Computed values

DFT (PBEsol) predicts that Cs₂SiCl₅I (I4mm) has a cell volume V (Z = 2) of 566.0 Å³.
DFT (LDA) predicts that LaMg₂Cu₂ (I4/mmm) has a unit-cell volume (Z = 2) of 197.2 Å³.
PBE+U predicts that Sr₂CrMnO₅ (Ima2) has a unit cell volume of 513.4 Å³ and a number of formula units Z of 4.
r2SCAN+D3(BJ) predicts that BiSbSe₂Te (R3m) has a cell volume V (hexagonal axes, 15 atoms) of 446.7 Å³.
r2SCAN+rVV10 predicts that C13H18N8 (P-1) has a cell volume of 663.0 Å³ and a number of formula units Z of 2.
DFT (LDA) predicts that HfTi₂C₃ (I4/mmm) has a unit cell volume (Z = 2) of 126.7 Å³.
DFT (PBEsol) gives In₃GaP₃Sb (Pm) a volume of the unit cell of 209.2 Å³ and a number of formula units Z of 1.
MEAM (force field) gives Pt₂Cu₃ (R3̄m) a unit cell volume (hexagonal axes, 15 atoms) of 201.5 Å³.
DFT (PBE) gives Lu₂ScIn₉ (P3̄m1) a unit cell volume (Z = 1) of 290.3 Å³.
hybrid DFT (HSE06) gives Cd2MnSe3 (P63mc) (remark: not the ground state) a unit cell volume of 336.9 Å³, a number of formula units Z of 2 and a volume per atom of 28.08 Å³.
MACE-MPA-0 (machine-learned potential) predicts that LaIrSiC (P4/nmm) has a unit-cell volume of 139.3 Å³ and a number of atoms in the cell of 8.
PET-OMAD-S+D3(BJ) (machine-learned potential) gives SbAsTe₃ (Pnma) a unit-cell volume of 555.9 Å³, a number of atoms in the cell of 20 and a volume per atom of 27.80 Å³.
DFT (r2SCAN) gives 2H-SiGe a volume of the conventional unit cell of 85.16 Å³ and a number of atoms in the cell of 4.
GFN1-xTB (tight binding) predicts that HfTi₄N₅ (I4/m) has a cell volume V of 186.1 Å³ and a number of formula units Z of 2.
DFT (PBEsol) gives Ac₃P₂S (Immm) a unit cell volume (12 atoms) of 350.0 Å³.
DFT (r2SCAN) gives Fe₄Pd₁₅Sb (P4/mmm) a volume of the unit cell (20 atoms) of 295.2 Å³.